formula & case & method & remark & dopant-induced shift of the electron Schottky barrier [eV] \\
\hline
Sn in place of Ge at the interface of NiGe(010) on Ge(001) & 0.78×10¹⁴ per cm² & r²SCAN & the Fermi level reaches a band edge; an idealized interface; this method failed its lab check & -0.01 \\